Simulation summary

Crystal & Symmetry & Functional & Hull distance [meV per atom] & Atomisation energy per atom [eV/atom] & Density [g/cm^3] & Spin-orbit-corrected formation energy per atom [eV/atom] \\
\hline
Cs2RbPbBr5 & Immm & r2SCAN+rVV10 & 85 & 3.08 & 3.98 & -1.618 \\